DFT results

Q: What does PET-MAD-S 1.6 (machine-learned potential) give for Hf4CN2 in I4/mmm, tetragonal?
A: The lowest optical phonon at the zone centre (negative if imaginary) is 130.7 cm⁻¹.

Q: What does GGA-PBEsol give for IrCuAl2 in P4/mmm, tetragonal?
A: The lowest optical phonon at the zone centre (negative if imaginary) is 120.7 cm⁻¹, the resistivity from phonons at 300 K (in the basal plane) is 12.39 μΩ cm, the resistivity from phonons at 300 K (along c) is 10.53 μΩ cm, the electron-phonon coupling constant λ is 0.471 and the electrons' mean free path at 300 K is 17.03 nm.

Q: What does Stillinger-Weber (force field) give for zinc-blende CdTe in F-43m, cubic (biaxially strained by +1% in the (001) plane)?
A: The lowest optical phonon at the zone centre (negative if imaginary) is 167.8 cm⁻¹.

Q: What does r²SCAN give for Ti2CuAl in P4/mmm, tetragonal?
A: The lowest optical phonon at the zone centre (negative if imaginary) is 158.0 cm⁻¹.

Task: estimate the GGA-PBEsol result for CdSnSeTe in P3m1.
Answer: lowest optical phonon at the zone centre (negative if imaginary) 44.81 cm⁻¹

Q: What does GGA-PBEsol give for SiSn in P63mc (+0.75% biaxial strain in the (0001) plane)?
A: The lowest optical phonon at the zone centre (negative if imaginary) is 46.19 cm⁻¹.

Q: What does GGA-PBEsol give for LiBSiO4 in I-4, tetragonal (at 5 GPa)?
A: The lowest optical phonon at the zone centre (negative if imaginary) is 270.3 cm⁻¹, the mean lattice thermal conductivity at 300 K is 32.10 W/(m K), the lattice thermal conductivity across the c axis at 300 K is 32.11 W/(m K), the lattice thermal conductivity along the c axis at 300 K is 32.08 W/(m K) and the mean lattice thermal conductivity at 300 K with a single isotope of each element is 32.76 W/(m K).

Task: estimate the PET-OMAD-S (machine-learned potential) result for TiCuAl4 in I4/mmm, tetragonal.
Answer: lowest optical phonon at the zone centre (negative if imaginary) 55.08 cm⁻¹

Task: estimate the SevenNet-0+D3(BJ) (machine-learned potential) result for Sr2TiPbO6 in I4/m.
Answer: lowest optical phonon at the zone centre (negative if imaginary) -65.42 cm⁻¹

Task: estimate the PBE+D3 result for B3 AlAs (-1.6% [001] uniaxial strain).
Answer: lowest optical phonon at the zone centre (negative if imaginary) 351.6 cm⁻¹

Q: What does GGA-PBEsol give for CaCN2 in R-3m, rhombohedral?
A: The lowest optical phonon at the zone centre (negative if imaginary) is 249.5 cm⁻¹, the mean lattice thermal conductivity at 300 K is 15.58 W/(m K), the lattice thermal conductivity across the c axis at 300 K is 15.67 W/(m K), the lattice thermal conductivity along the c axis at 300 K is 15.40 W/(m K) and the mean lattice thermal conductivity at 300 K with a single isotope of each element is 15.79 W/(m K).

Task: estimate the GGA-PBEsol result for ordered Hf0.5Ti0.5N in P-6m2, hexagonal.
Answer: lowest optical phonon at the zone centre (negative if imaginary) 194.8 cm⁻¹, resistivity from phonons at 300 K (in the basal plane) 26.74 μΩ cm, resistivity from phonons at 300 K (along c) 10.89 μΩ cm, electron-phonon coupling constant λ 0.337 and electrons' mean free path at 300 K 9.197 nm

Q: What does GGA-PBEsol give for Ca3PCl3 in Pm-3m?
A: The lowest optical phonon at the zone centre (negative if imaginary) is 67.94 cm⁻¹, the mean lattice thermal conductivity at 300 K is 3.856 W/(m K) and the mean lattice thermal conductivity at 300 K with a single isotope of each element is 3.917 W/(m K).

Task: estimate the PET-OMat-S (machine-learned potential) result for HfN in P63/mmc, hexagonal.
Answer: lowest optical phonon at the zone centre (negative if imaginary) 120.7 cm⁻¹

Q: What does GGA-PBE give for antifluorite Li2S (strained +4.5% in shear between [110] and [001])?
A: The lowest optical phonon at the zone centre (negative if imaginary) is 295.8 cm⁻¹.

Task: estimate the r²SCAN result for HfNbN in P4/nmm, tetragonal.
Answer: lowest optical phonon at the zone centre (negative if imaginary) 121.5 cm⁻¹

Q: What does GGA-PBEsol give for B2NP in P3m1, trigonal (biaxially strained by +0.75% in the (0001) plane)?
A: The lowest optical phonon at the zone centre (negative if imaginary) is 264.4 cm⁻¹, the mean lattice thermal conductivity at 300 K is 37.87 W/(m K), the lattice thermal conductivity across the c axis at 300 K is 34.22 W/(m K), the lattice thermal conductivity along the c axis at 300 K is 45.16 W/(m K) and the mean lattice thermal conductivity at 300 K with a single isotope of each element is 39.07 W/(m K).

Q: What does PET-MAD-S 1.6 (machine-learned potential) give for β1-Ni3Si (-0.8% [111] uniaxial strain)?
A: The lowest optical phonon at the zone centre (negative if imaginary) is 209.1 cm⁻¹.

Q: What does AM05 give for rutile SnO2 (+1% strain along [001], no Poisson relaxation)?
A: The lowest optical phonon at the zone centre (negative if imaginary) is 60.84 cm⁻¹.

Q: What does GGA-PBEsol give for nordenskiöldine (CaB2SnO6)?
A: The lowest optical phonon at the zone centre (negative if imaginary) is 164.0 cm⁻¹, the mean lattice thermal conductivity at 300 K is 10.38 W/(m K), the lattice thermal conductivity across the c axis at 300 K is 12.01 W/(m K), the lattice thermal conductivity along the c axis at 300 K is 7.103 W/(m K) and the mean lattice thermal conductivity at 300 K with a single isotope of each element is 10.63 W/(m K).

Task: estimate the PET-MAD-S 1.6 (machine-learned potential) result for Lu2InN3 in P-3m1, trigonal.
Answer: lowest optical phonon at the zone centre (negative if imaginary) 88.57 cm⁻¹, mean lattice thermal conductivity at 300 K 19.01 W/(m K), lattice thermal conductivity across the c axis at 300 K 19.80 W/(m K), lattice thermal conductivity along the c axis at 300 K 17.42 W/(m K) and mean lattice thermal conductivity at 300 K with a single isotope of each element 19.04 W/(m K)

Task: estimate the PET-OMat-S (machine-learned potential) result for PtSnO2 in R-3m, rhombohedral.
Answer: lowest optical phonon at the zone centre (negative if imaginary) 85.51 cm⁻¹

Q: What does GGA-PBEsol give for T2-MgAl2C2 (-3% [11-20] uniaxial strain)?
A: The lowest optical phonon at the zone centre (negative if imaginary) is 205.9 cm⁻¹, the mean lattice thermal conductivity at 300 K is 17.91 W/(m K), the lattice thermal conductivity across the c axis at 300 K is 20.27 W/(m K), the lattice thermal conductivity along the c axis at 300 K is 13.20 W/(m K) and the mean lattice thermal conductivity at 300 K with a single isotope of each element is 18.39 W/(m K).

Task: estimate the SevenNet-l3i5+D3(BJ) (machine-learned potential) result for ordered Sn0.5Si0.5O2 in P21, monoclinic.
Answer: lowest optical phonon at the zone centre (negative if imaginary) 73.55 cm⁻¹

Task: estimate the SevenNet-l3i5 (machine-learned potential) result for Nd2VCrO6 in P4/mmm.
Answer: lowest optical phonon at the zone centre (negative if imaginary) -97.06 cm⁻¹

Task: estimate the GGA-PBEsol result for SnCu2Sb in P-6m2, hexagonal.
Answer: lowest optical phonon at the zone centre (negative if imaginary) 102.7 cm⁻¹, resistivity from phonons at 300 K (in the basal plane) 8.040 μΩ cm, resistivity from phonons at 300 K (along c) 11.17 μΩ cm, electron-phonon coupling constant λ 0.396 and electrons' mean free path at 300 K 11.82 nm

Q: What does PW91 give for ordered Mg0.5Zn0.5Se in R-3m, rhombohedral?
A: The lowest optical phonon at the zone centre (negative if imaginary) is 38.47 cm⁻¹.

Task: estimate the PET-OMat-S (machine-learned potential) result for ordered Zn0.5Hg0.5Se in P3m1, trigonal.
Answer: lowest optical phonon at the zone centre (negative if imaginary) 33.06 cm⁻¹

Task: estimate the DFT-LDA result for YRh3Al in Pm-3m, cubic.
Answer: lowest optical phonon at the zone centre (negative if imaginary) -110.9 cm⁻¹

Task: estimate the GGA-PBEsol result for Sr2HfNbO6 in P4/mmm, tetragonal.
Answer: lowest optical phonon at the zone centre (negative if imaginary) 43.76 cm⁻¹

Task: estimate the GGA-PBEsol result for NiAgRh2 in I4/mmm, tetragonal.
Answer: lowest optical phonon at the zone centre (negative if imaginary) 152.9 cm⁻¹

Q: What does WC give for a two-dimensional crystal of InTe?
A: The lowest optical phonon at the zone centre (negative if imaginary) is 30.34 cm⁻¹.